crystal & space group & theory & states at the Fermi level [per eV per atom] \\
\hline
Ti6IrSn2 & P-62m & DFT-r2SCAN & 0.48 \\
SrY3Co & Pm-3m, no. 221 & DFT-r2SCAN & 0.95 \\
CaNiSi & C2/m, no. 12 & DFT-r2SCAN & 0.51 \\
Y2Rh3Ge & R-3m & DFT-r2SCAN & 0.53 \\
YRuSb2 & P4/nmm, no. 129 & DFT-r2SCAN & 0.32 \\
ZnMn4S8 & F-43m, no. 216 & DFT-r2SCAN & 0.33 \\
La4InSi3 & Pmm2, no. 25 & DFT-r2SCAN & 0.54 \\
Sc2Pd5Al & Pbam, no. 55 & DFT-r2SCAN & 0.69 \\
Ni2ZrSi & Cmcm, no. 63 & DFT-r2SCAN & 0.61 \\
MgMn2GaO6 & P1 & r²SCAN+U & 0.018 \\
Nb2Mn3Co & R-3m, no. 166 & DFT-r2SCAN & 0.98 \\
MoRhIr2 & Amm2, no. 38 & DFT-r2SCAN & 0.63 \\
Ca5Au4 & P2_1/c, no. 14 & DFT-r2SCAN & 0.50 \\
TaNb6Sb & Pm-3, no. 200 & DFT-r2SCAN & 0.44 \\
UNiGa5 & P4/mmm, no. 123 & DFT-r2SCAN & 0.48 \\
TaMo & P2_1/m, no. 11 & DFT-r2SCAN & 0.53 \\